{"formula": "CaZnO2", "sg": "I41/amd", "xc": "hybrid DFT (HSE06)", "net moment per formula unit [μB]": 0.00}
{"formula": "Hf₃TaAl₂C₂", "sg": "P3m1, No. 156", "xc": "DFT (r2SCAN)", "net moment per formula unit [μB]": 0.00}
{"formula": "Na2Zn3Sn2S8", "sg": "P-4", "xc": "DFT (r2SCAN)", "net moment per formula unit [μB]": 0.00}
{"formula": "S5O4", "sg": "I-4", "xc": "rev-vdW-DF2", "net moment per formula unit [μB]": 0.00}
{"formula": "ZrAs₂O₆", "sg": "R3̄, No. 148", "xc": "DFT (r2SCAN)", "net moment per formula unit [μB]": 0.00}
{"formula": "CrFe₃P₂", "sg": "Pm, No. 6", "xc": "DFT (PBE)", "remark": "another spin order may be lower", "net moment per formula unit [μB]": 0.88}
{"formula": "CuMnSI", "sg": "P4/nmm", "xc": "DFT (PBE)", "net moment per formula unit [μB]": 0.00}
{"formula": "Cr₂GaN", "sg": "P6₃/mmc, No. 194", "xc": "DFT (PBEsol)", "net moment per formula unit [μB]": 0.00}
{"formula": "Fe₃Co₄Si", "sg": "I4/mmm, No. 139", "xc": "PBEsol+SOC", "net moment per formula unit [μB]": 13.58}
{"formula": "Hf₂VPtSe₆Te₂", "sg": "Pm, No. 6", "xc": "rev-vdW-DF2", "remark": "another spin order may be lower", "net moment per formula unit [μB]": 1.25}
{"formula": "Cs₂NaAl₃F₁₂", "sg": "P4₃32, No. 212", "xc": "r²SCAN0", "net moment per formula unit [μB]": 0.00}
{"formula": "InPbBi", "sg": "P6̄m2, No. 187", "xc": "DFT (r2SCAN)", "net moment per formula unit [μB]": 0.00}
{"formula": "Ba₂RuNbO₆", "sg": "P4/mmm, No. 123", "xc": "LDA (VWN)", "remark": "another spin order may be lower", "net moment per formula unit [μB]": 0.68}
{"formula": "CeAu2Si2", "sg": "I4/mmm", "xc": "DFT (LDA)", "remark": "other calculations of this phase find no net moment", "net moment per formula unit [μB]": 0.64}
{"formula": "CuSnO₂", "sg": "P6₃/mmc, No. 194", "xc": "DFT (r2SCAN)", "remark": "another spin order may be lower", "net moment per formula unit [μB]": 1.29}
{"formula": "rhodium oxyhydroxide", "sg": "R3m, No. 160", "xc": "r²SCAN+D4", "net moment per formula unit [μB]": 0.00}